Simulation summary

| Formula | Symmetry | Theory | Free path beyond which half of the heat is carried at 300 K by the Boltzmann equation in r2SCAN+U [nm] | Share of the heat-carrying phonons' scattering that is by four-phonon collisions at 300 K by the Boltzmann equation in r2SCAN+U [%] |
|---|---|---|---|---|
| triclinic copper tungstate | P-1, #2 | r²SCAN+U | 30.7 | 12.0 |
| Fe2Cr3O12 | Pbcn, #60 | r²SCAN+U | 37.8 | 7.0 |